Formula	Space group	Functional	Result
CsTlHg2Se4	I222	r2SCAN+rVV10	hole mass (along b) 1.4 m_e; hole mass (along a) 1.6 m_e; hole mass (along c) 8.1 m_e
C9H5Cl2NO	P2/c	r2SCAN+rVV10	hole mass (along b) 3.2 m_e; hole mass (at 6° from the normal to the bc plane) 7.1 m_e
NaTlBaCl6	P312	r2SCAN+rVV10	hole mass (in the ab plane) 18 m_e; hole mass (along c) 5.9 m_e
CmH2Cl	P-3m1	r2SCAN+rVV10	hole mass (in the ab plane) 0.36 m_e
ordered Ba0.6Sr0.4Cl2	R-3m	r2SCAN+rVV10	hole mass (in the ab plane) 2.8 m_e; hole mass (along c) 34 m_e
Sr4N2Te	Cmcm	r2SCAN+rVV10	hole mass (along a) 0.96 m_e; hole mass (along b) 2.9 m_e; hole mass (along c) 3.0 m_e
CaHCl2	C2/m	r2SCAN+rVV10	hole mass (at 8° from the normal to the bc plane) 1.9 m_e; hole mass (along b) 5.1 m_e; hole mass (at 8° from c) 6.6 m_e
K3Ir2O6	R-3	r2SCAN	hole mass (along c) 0.41 m_e
C20H18FeO	P21	r2SCAN+rVV10	hole mass (along a) 38 m_e
RbTlGeO3	P-1	r2SCAN	hole mass (at 12° from [110]) 1.8 m_e; hole mass (at 10° from [1−10]) 4.9 m_e; hole mass (at 6° from the normal to the ab plane) 21 m_e
K3Ho2TmSe6	C2/m	r2SCAN+rVV10	hole mass (along a) 0.49 m_e; hole mass (along b) 0.49 m_e; hole mass (normal to the ab plane) 3.0 m_e
Tl2Mn2VSe4	C2/m	r2SCAN	hole mass (along b) 2.0 m_e; hole mass (at 8° from the normal to the ab plane) 9.9 m_e; hole mass (at 8° from a) 26 m_e
Ca3Co2Si4O14	C2/c	r2SCAN+U	hole mass (at 6° from c) 2.6 m_e; hole mass (along b) 26 m_e; hole mass (at 6° from the normal to the bc plane) 34 m_e
Ba3Ga2HfO8	P-3m1	r2SCAN	hole mass (in the ab plane) 4.1 m_e; hole mass (along c) 11 m_e
K2GeS6O21	P-3	r2SCAN	hole mass (in the ab plane) 11 m_e
Ca3Sm2PuN6	C2/m	r2SCAN	hole mass (along a) 1.1 m_e; hole mass (along b) 1.2 m_e; hole mass (normal to the ab plane) 2.8 m_e